Computed values

Within r2SCAN+rVV10, NiAs-type NiTe in P63/mmc is found to have a modulus of rigidity (G) of 36 GPa and a Young's modulus (Y) of 98 GPa.